Simulation summary

## TcRu$_{3}$ [P6$_{3}$/mmc]
r²SCAN results
⟨V$_{Bader}$⟩(Tc): 13.1 Å³
⟨V$_{Bader}$⟩(Ru): 13.8 Å³

## PbFCl-type zirconium oxysulfide
r²SCAN results
⟨V$_{Bader}$⟩(Zr): 10.8 Å³
⟨V$_{Bader}$⟩(O): 10.2 Å³
⟨V$_{Bader}$⟩(S): 20.4 Å³

## K$_{2}$Y$_{2}$TeS$_{6}$ [C2/m]
r2SCAN+rVV10 results
⟨V$_{Bader}$⟩(K): 21.8 Å³
⟨V$_{Bader}$⟩(Y): 14.5 Å³
⟨V$_{Bader}$⟩(Te): 19.4 Å³
⟨V$_{Bader}$⟩(S): 33.5 Å³

## Sc$_{2}$B$_{3}$C$_{2}$ [Cmmm]
r²SCAN results
⟨V$_{Bader}$⟩(Sc): 9.9 Å³
⟨V$_{Bader}$⟩(B): 6.8 Å³
⟨V$_{Bader}$⟩(C): 16.2 Å³

## Y$_{3}$Rh$_{8}$In [R3m]
r²SCAN results
⟨V$_{Bader}$⟩(Y): 14.3 Å³
⟨V$_{Bader}$⟩(Rh): 18.3 Å³
⟨V$_{Bader}$⟩(In): 18.2 Å³

## CrFe$_{3}$Rh$_{4}$ [P4/mmm]
r²SCAN results
⟨V$_{Bader}$⟩(Cr): 10.2 Å³
⟨V$_{Bader}$⟩(Fe): 10.4 Å³
⟨V$_{Bader}$⟩(Rh): 16.8 Å³

## C$_{4}$H$_{3}$KO$_{4}$ [Pbcm]
r2SCAN+rVV10 results
⟨V$_{Bader}$⟩(K): 20.0 Å³
⟨V$_{Bader}$⟩(H): 4.4 Å³
⟨V$_{Bader}$⟩(C): 7.8 Å³
⟨V$_{Bader}$⟩(O): 17.1 Å³

## Na2BiIO6 [P21/c]
r²SCAN results
⟨V$_{Bader}$⟩(Na): 8.2 Å³
⟨V$_{Bader}$⟩(Bi): 17.5 Å³
⟨V$_{Bader}$⟩(I): 8.5 Å³
⟨V$_{Bader}$⟩(O): 14.7 Å³

## Mg$_{3}$Pd$_{3}$AgZn$_{2}$ [P$\bar{6}$2m]
r²SCAN results
⟨V$_{Bader}$⟩(Mg): 5.7 Å³
⟨V$_{Bader}$⟩(Pd): 23.1 Å³
⟨V$_{Bader}$⟩(Ag): 23.8 Å³
⟨V$_{Bader}$⟩(Zn): 15.4 Å³

## Rb$_{2}$Hg$_{2}$TeO$_{6}$ [C2/m]
r²SCAN results
⟨V$_{Bader}$⟩(Rb): 24.5 Å³
⟨V$_{Bader}$⟩(Hg): 19.7 Å³
⟨V$_{Bader}$⟩(Te): 8.9 Å³
⟨V$_{Bader}$⟩(O): 14.7 Å³

## Pd$_{2}$NiGa [Fmmm]
r²SCAN results
⟨V$_{Bader}$⟩(Pd): 15.7 Å³
⟨V$_{Bader}$⟩(Ni): 11.3 Å³
⟨V$_{Bader}$⟩(Ga): 11.3 Å³

## RaGa$_{2}$I$_{8}$ [C2/m]
r2SCAN+rVV10 results
⟨V$_{Bader}$⟩(Ra): 35.7 Å³
⟨V$_{Bader}$⟩(Ga): 15.1 Å³
⟨V$_{Bader}$⟩(I): 50.8 Å³

## Ni$_{3}$CoS$_{4}$ [P$\bar{4}$3m]
r²SCAN results
⟨V$_{Bader}$⟩(Ni): 11.7 Å³
⟨V$_{Bader}$⟩(Co): 9.8 Å³
⟨V$_{Bader}$⟩(S): 21.6 Å³

## NaNp2F9 [Pnma]
r2SCAN+U results
⟨V$_{Bader}$⟩(Na): 9.2 Å³
⟨V$_{Bader}$⟩(Np): 14.6 Å³
⟨V$_{Bader}$⟩(F): 13.9 Å³

## BaCaCuGeSi$_{2}$ [Fmmm]
r²SCAN results
⟨V$_{Bader}$⟩(Ba): 26.1 Å³
⟨V$_{Bader}$⟩(Ca): 15.4 Å³
⟨V$_{Bader}$⟩(Cu): 20.1 Å³
⟨V$_{Bader}$⟩(Ge): 27.7 Å³
⟨V$_{Bader}$⟩(Si): 25.4 Å³

## LaCu$_{2}$Si [P6$_{3}$/mmc]
r²SCAN results
⟨V$_{Bader}$⟩(La): 23.4 Å³
⟨V$_{Bader}$⟩(Cu): 15.6 Å³
⟨V$_{Bader}$⟩(Si): 19.7 Å³

## CsGaSiO$_{4}$ [P6$_{3}$]
r²SCAN results
⟨V$_{Bader}$⟩(Cs): 33.1 Å³
⟨V$_{Bader}$⟩(Ga): 8.5 Å³
⟨V$_{Bader}$⟩(Si): 2.8 Å³
⟨V$_{Bader}$⟩(O): 17.2 Å³

## Y6Mg23Co [Fm-3m]
r²SCAN results
⟨V$_{Bader}$⟩(Y): 21.3 Å³
⟨V$_{Bader}$⟩(Mg): 24.6 Å³
⟨V$_{Bader}$⟩(Co): 34.5 Å³

## IrPd$_{4}$Zn$_{5}$ [P4/mmm]
r²SCAN results
⟨V$_{Bader}$⟩(Ir): 18.1 Å³
⟨V$_{Bader}$⟩(Pd): 16.5 Å³
⟨V$_{Bader}$⟩(Zn): 10.8 Å³

## SrAu$_{4}$In$_{2}$Al [R$\bar{3}$m]
r²SCAN results
⟨V$_{Bader}$⟩(Sr): 20.0 Å³
⟨V$_{Bader}$⟩(Au): 26.8 Å³
⟨V$_{Bader}$⟩(In): 20.8 Å³
⟨V$_{Bader}$⟩(Al): 7.6 Å³

## Ca$_{2}$NiPd$_{4}$Ge$_{3}$ [P$\bar{4}$m2]
r²SCAN results
⟨V$_{Bader}$⟩(Ca): 13.6 Å³
⟨V$_{Bader}$⟩(Ni): 14.8 Å³
⟨V$_{Bader}$⟩(Pd): 20.9 Å³
⟨V$_{Bader}$⟩(Ge): 18.4 Å³

## CsCu2I2Br [P21/m]
r2SCAN+rVV10 results
⟨V$_{Bader}$⟩(Cs): 39.2 Å³
⟨V$_{Bader}$⟩(Cu): 14.9 Å³
⟨V$_{Bader}$⟩(I): 46.0 Å³
⟨V$_{Bader}$⟩(Br): 31.4 Å³

## SrAgIrF6 [P-31c]
r²SCAN results
⟨V$_{Bader}$⟩(Ag): 19.7 Å³
⟨V$_{Bader}$⟩(Sr): 17.2 Å³
⟨V$_{Bader}$⟩(Ir): 14.4 Å³
⟨V$_{Bader}$⟩(F): 12.6 Å³

## Ba2MgNiIn6 [R-3m]
r²SCAN results
⟨V$_{Bader}$⟩(Ba): 32.1 Å³
⟨V$_{Bader}$⟩(Mg): 9.0 Å³
⟨V$_{Bader}$⟩(Ni): 16.6 Å³
⟨V$_{Bader}$⟩(In): 33.2 Å³